DFT results

formula & space group & system & theory & result \\
\hline
H3 Ir1 La1 & Cmcm & element: H & PET-MAD, harmonic (on a structure that the potential relaxed and DFT didn't) & lowest Γ-point optical phonon frequency from a machine-learned potential (negative if imaginary) 87 cm-1; highest Γ-point phonon frequency without LO-TO splitting (machine-learning potential) 1797 cm-1; lowest cell-doubling zone-boundary phonon frequency (MLIP, imaginary modes shown as negative) -774 cm-1; most negative phonon frequency (MLIP, 0 if no imaginary modes) -774 cm-1; highest phonon frequency from a machine-learned interatomic potential 1802 cm-1 \\
Ni2 Pb13 Rh2 Y3 & P4_232 & element: Y & a learned potential, harmonic, on a structure that the potential relaxed and DFT didn't & lowest Γ-point optical phonon frequency from a machine-learned potential (negative if imaginary) -17 cm-1; highest Γ-point phonon frequency without LO-TO splitting (machine-learning potential) 182 cm-1; lowest cell-doubling zone-boundary phonon frequency (MLIP, imaginary modes shown as negative) -14 cm-1; most negative phonon frequency (MLIP, 0 if no imaginary modes) -17 cm-1; highest phonon frequency from a machine-learned interatomic potential 182 cm-1 \\
Co1 K1 Te2 & P-3m1 & element: Te & a learned potential, harmonic, on a structure that the potential relaxed and DFT didn't & lowest Γ-point optical phonon frequency from a machine-learned potential (negative if imaginary) 98 cm-1; highest Γ-point phonon frequency without LO-TO splitting (machine-learning potential) 236 cm-1; lowest cell-doubling zone-boundary phonon frequency (MLIP, imaginary modes shown as negative) 33 cm-1; most negative phonon frequency (MLIP, 0 if no imaginary modes) 0 cm-1; highest phonon frequency from a machine-learned interatomic potential 242 cm-1; ⟨ωph⟩ (ML potential) 142 cm-1 \\
F6 Sn1 Te1 & Fdd2 & - & a learned potential, harmonic, on a structure that the potential relaxed and DFT didn't & lowest Γ-point optical phonon frequency from a machine-learned potential (negative if imaginary) -54 cm-1; highest Γ-point phonon frequency without LO-TO splitting (machine-learning potential) 681 cm-1; lowest cell-doubling zone-boundary phonon frequency (MLIP, imaginary modes shown as negative) -36 cm-1; most negative phonon frequency (MLIP, 0 if no imaginary modes) -54 cm-1; highest phonon frequency from a machine-learned interatomic potential 688 cm-1 \\